With DFT-r2SCAN, we obtain for orthorhombic TlCuHfS₃ [Cmcm, no. 63] a bulk modulus of 48 GPa.
With MACE-MPA-0 (machine-learned potential), we obtain for monoclinic YScFe₂CGe₂ [Cm, no. 8] a volume of 15 Å³ per atom.
With DFT-HSE06, we obtain for orthorhombic V₃BO₆ [Pnma, no. 62] a computed least direct gap of 2.14 eV.
Calculations on BeAs2 [C2/c] with DFT-r2SCAN yield an energy above hull of 0.0 meV/atom, a cohesive energy of 3.42 eV/atom and a density of 4.65 g/cm³.